formula, symmetry, case, theory, remark, result
Cd2CoNpO6, P21/c, -, HSE06, -, computed band gap 2.68 eV
caesium hexafluoronickelate(IV), Fm-3m, -, r2SCAN, -, enthalpy of formation -2.50 eV/atom
CaCr2O4, Pnma, "(101) surface, ending in O over O and Cr", r²SCAN+U, -, displacement of surface oxygen atoms away from the middle of the slab -0.22 Å
potassium antimony hexafluoride, Fm-3m, -, HSE06, -, computed band gap 8.01 eV
PtSe6Br2, P-1, -, PBEsol, doubtful: it includes the strain energy of another functional's geometry, enthalpy of formation -0.11 eV/atom
Gd2B3C2, Cmmm, -, PBEsol, -, electronic mean free path λ at T = 300 K weighted by contribution to the current 6.2 nm; magnitude of the current spin polarization 0.0 %
C26H19N3O6, C2, -, r²SCAN+rVV10, -, elastic tensor component C44 2.8 GPa; elastic tensor component C55 4.9 GPa; elastic tensor component C66 3.9 GPa; elastic tensor component C15 5.6 GPa; elastic tensor component C25 1.2 GPa; elastic tensor component C35 0.7 GPa
MoPd12Au3, P4/mmm, -, r2SCAN, -, 4d-projected electron count per Mo site in the occupied bands 4.9; Mo 4d-band center vs. E_F (occupied states) -3.20 eV; 4d-projected electron count per Pd site in the occupied bands 9.3; Pd 4d-band center vs. E_F (occupied states) -2.59 eV; 5d-projected electron count per Au site in the occupied bands 9.7; Au 5d-band center vs. E_F (occupied states) -4.00 eV